Simulation summary

1. orthorhombic In3AgSe5 (space group C222, no. 21): r2SCAN+rVV10 magnetic moment 0.00 μB per atom
2. orthorhombic ZrO2 (space group Pca21, no. 29), biaxial ε∥ = -2%, (001) plane: r2SCAN (remark: doubtful) electron effective mass 1.18 electron masses
3. RbNa2Au3Bi2 (space group R-3m): r2SCAN+rVV10 bulk modulus 27 GPa
4. zinc-blende ZnO, biaxial ε∥ = -1%, (001) plane: PBE hole mass (harmonic mean over directions) 0.382 m_e; vs measured: unstrained ZnO (P63mc): hole mass = 0.59 m_e (overall value)
5. hexagonal ZnKP (space group P-6m2, no. 187): r2SCAN density 3.09 g/cm³, energy above competing phases 7 meV/atom, cohesive energy 2.49 eV/atom
6. orthorhombic InLaSb2 (space group Cmcm, no. 63): r2SCAN phonon-limited resistivity at 300 K along the best direction 14.93 μΩ cm, ratio of the highest to the lowest resistivity by direction 53.35, phonon-limited resistivity at 77 K by Ziman's formula in r2SCAN 6.85 μΩ cm, rise of the phonon-limited resistivity with temperature at 300 K in r2SCAN 0.34 % per K, Drude lifetime of the electrons at 300 K in r2SCAN 8.6 fs, plasma energy in r2SCAN 4.22 eV
7. tetragonal Co2ThP2 (space group I4/mmm, no. 139): r2SCAN density 9.04 g/cm³, energy above competing phases 32 meV/atom, cohesive energy 5.44 eV/atom, states at Fermi level 0.32 per eV per atom
8. tetragonal GaInHgS4 (space group I-4, no. 82): r2SCAN+rVV10 formation energy -0.63 eV per atom
9. MoMn2P12 (space group C2/c): r2SCAN (remark: without LO-TO splitting) highest zone-center phonon 530 cm⁻¹
10. SnBi2 (space group R-3m): r2SCAN formation energy 0.06 eV per atom
11. tetragonal InAu2Li2 (space group P41212, no. 92): r2SCAN density 10.55 g/cm³, cohesive energy 2.92 eV/atom, states at Fermi level 0.30 per eV per atom
12. tetragonal Fr2TeI4Br2 (space group I4/mmm, no. 139): r2SCAN+rVV10 density 5.39 g/cm³, energy above competing phases 8 meV/atom
13. orthorhombic Sn2CaCl6 (space group Amm2, no. 38): r2SCAN+rVV10 magnetic moment 0.00 μB per atom
14. La2Lu3Pd2Ag2 (space group I4/mmm): PBEsol magnetic moment 0.00 μB per atom
15. trigonal Sn3SiGeC3 (space group P3m1, no. 156): PET-OMat-S (machine-learned potential) formation energy 0.44 eV per atom
16. Ta3Re2C3 (space group I4/mmm): r2SCAN shear modulus 211.9 GPa, Young's modulus 529 GPa